We ran r2SCAN on Gd$_3$Ag$_2$Al$_7$ in R$\bar{3}$m, #166 and found that its magnetic moment is 22.20 μB per formula unit.

When BiBr$_6$Cs$_2$Hg in Fm$\bar{3}$m is calculated with r2SCAN+rVV10, the magnetic moment is 0.00 μB per formula unit.